Calculated properties

Calculations on Cu₃InO₆ [Cmmm] with r2SCAN yield a magnetic moment of 0.00 μB per formula unit.

Calculations on Lu₃BiMo₂O₁₂ [C2] with r2SCAN+U yield a magnetic moment of 0.00 μB per formula unit.

Calculations on MnNi [Pnma] with r2SCAN yield a total spin moment of 0.00 μB/formula unit.

With r2SCAN, we obtain for SrThAs₂ [I4₁/amd] a magnetic moment of 0.00 μB per formula unit.

Calculations on NaNiZr₂F₁₁ [C2/m] with PBE yield a magnetic moment of 0.00 μB/formula unit.

Calculations on AlSnN [P3̄m1] with r2SCAN+rVV10 yield a magnetic moment per formula unit of 0.00 μB.

Calculations on IrV₃O₉ [P6̄c2] with r2SCAN yield a magnetic moment per formula unit of 0.00 μB.

Calculations on CeGdSe₄S₂ [Amm2] with r2SCAN+rVV10 yield a magnetic moment per formula unit of 7.57 μB.

Calculations on Ca₂Mn₃Ni₉As₇ [P6̄] with PBE (remark: another spin order may be lower) yield a magnetic moment per formula unit of 9.47 μB.

Calculations on Sr₂CuO₂Cl [R3̄m] with r2SCAN yield a magnetic moment per formula unit of 0.00 μB.

With HSEsol, we obtain for Sr₂SiSe₄ [Pnma] a total spin moment of 0.00 μB per formula unit.

Calculations on SrV₄O₈ [C2/m] with r2SCAN yield a total magnetic moment per formula unit of 6.00 Bohr magnetons.